Computed values

Crystal	Space group	Theory	Result
GaIn4P5	I-4	PET-OMat-S (machine-learned potential)	volume of the unit cell 504.1 Å³; number of formula units Z 2
Mn2As7P	P1	GGA-PBEsol	unit cell volume 172.1 Å³; number of formula units Z 1; volume per atom 17.21 Å³